{"formula": "cubic scandium oxide", "xc": "DFT (r2SCAN)", "ΔH_f [eV atom⁻¹]": -3.85, "lab value": "formation enthalpy -1908.6 kJ/mol, or -3.9563 eV/atom (Mn2O3 type, 298 K)"}